{"formula": "Ga2Si4O11", "sg": "P-1, #2", "xc": "HSE06+D3(BJ)", "unit cell volume [Å³]": 227.2, "number of formula units Z": 1}